DFT results

Within r²SCAN, Ti$_8$C$_5$O$_3$ [R$\bar{3}$m] is found to have a reflectance (450 nm) of 31 %, a reflectance (550 nm) of 37 %, a reflectance (633 nm) of 44 % and a reflectance (650 nm) of 45 %.
Within r²SCAN, the (001) Sr$_2$GeI$_2$ surface [C2/m] is found to have a surface energy of 0.25 J/m2.
Within r²SCAN, MgFeAl4 [Pmma] is found to have a mean Bader basin volume (Mg) of 6.7 Å³, a mean Bader basin volume (Fe) of 30.9 Å³ and a mean Bader basin volume (Al) of 14.6 Å³.
the (100) C$_{10}$H$_{20}$CaN$_2$O$_8$S$_2$ surface [P$\bar{1}$] (O termination above H (out of OH), a half-occupied layer of H, S, C, H, O (out of OH), 2 H, O, C and H, from the bulk band edges) was studied in HSE, where its surface ionization energy equals 8.83 eV.